Task: estimate the DFT-r2SCAN result for HfAuZn₁₁ (#12).
Answer: unscreened plasma frequency 5.18 eV, root-mean-square Fermi velocity 8.36 ×10⁵ m/s, λ × ρ_0 16.6 ×10⁻¹⁶ Ω m², smallest intraband plasma frequency 4.38 eV, Drude plasma energy (maximum over directions) 6.27 eV and ρ_0λ along the best axis 11.6 ×10⁻¹⁶ Ω m²

Q: What does DFT-r2SCAN give for Y₃Cu₄B₄C₃ (#139)?
A: The unscreened plasma frequency is 4.14 eV, the root-mean-square Fermi velocity is 5.68 ×10⁵ m/s, the λ × ρ_0 is 17.2 ×10⁻¹⁶ Ω m², the smallest intraband plasma frequency is 2.60 eV, the Drude plasma energy (maximum over directions) is 4.73 eV and the ρ_0λ along the best axis is 13.4 ×10⁻¹⁶ Ω m².

Task: estimate the r²SCAN+rVV10 result for C₁₆H₂₂Fe₃N₂O₂₀P₄ (#2).
Answer: unscreened plasma frequency 0.13 eV, root-mean-square Fermi velocity 0.20 ×10⁵ m/s, λ × ρ_0 635 ×10⁻¹⁶ Ω m², smallest intraband plasma frequency 0.08 eV, Drude plasma energy (maximum over directions) 0.20 eV and ρ_0λ along the best axis 301 ×10⁻¹⁶ Ω m²

Task: estimate the DFT-r2SCAN result for Sc₂Au₄Al₃ (#64).
Answer: unscreened plasma frequency 3.07 eV, root-mean-square Fermi velocity 4.23 ×10⁵ m/s, λ × ρ_0 24.0 ×10⁻¹⁶ Ω m², smallest intraband plasma frequency 2.29 eV, Drude plasma energy (maximum over directions) 3.97 eV and ρ_0λ along the best axis 15.6 ×10⁻¹⁶ Ω m²